formula, symmetry, functional, formation energy [eV per atom]
trigonal MoGe3P5, "P-3, trigonal", r2SCAN+rVV10, -0.14